DFT results

orthorhombic RbH$_{2}$PO$_{2}$ (space group Pnma), conduction-band electrons by r²SCAN + SOC → highest power factor over relaxation time (300 K) 12 ×10¹⁰ W/(m K² s), highest power factor over relaxation time (600 K) 28 ×10¹⁰ W/(m K² s), highest power factor over relaxation time (900 K) 46 ×10¹⁰ W/(m K² s)
tetragonal ordered HgTe$_{0.75}$S$_{0.25}$ (space group P-4m2) by r²SCAN+rVV10 → density 7.82 g/cm³, energy above competing phases 30 meV/atom, cohesive energy 1.85 eV/atom, states at Fermi level 0.01 per eV per atom
rhombohedral Eu$_{2}$BN$_{2}$I (space group R-3m) by r2SCAN → hole mass (in the ab plane) 14 m_e, hole mass (along c) 25 m_e
triclinic C$_{14}$H$_{24}$AuKN$_{2}$O$_{6}$S$_{2}$ (space group P-1) by r²SCAN+rVV10 → elastic constant (C11) 19.2 GPa, elastic constant (C12) 8.2 GPa, elastic constant (C13) 8.6 GPa, elastic constant (C22) 19.4 GPa, elastic constant (C23) 10.3 GPa, elastic constant (C33) 20.1 GPa
melt-quenched amorphous (HfO$_{2}$)$_{0.614}$(Nb$_{2}$O$_{5}$)$_{0.136}$(ZrO$_{2}$)$_{0.25}$ by r²SCAN+rVV10 (remark: a learned potential made the glass; this method failed its lab check; its conductivities tend to be low) → Allen-Feldman thermal conductivity (600 K) 1.04 W/(m K)
rhombohedral RbNa$_{2}$Ag$_{3}$As$_{2}$ (space group R-3m) by HSE06 → calculated band gap 1.0 eV
tetragonal GdNi$_{2}$Sn$_{2}$ (space group P4/nmm) by r2SCAN → energy of formation -0.5 eV per atom
tetragonal HfFeGe (space group P4/nmm) by r²SCAN + SOC → orbital moments (spins along c, Fe) 0.060 μB, orbital moments (spins along c, Ge) 0.004 μB, orbital moments (spins along a, Fe) 0.090 μB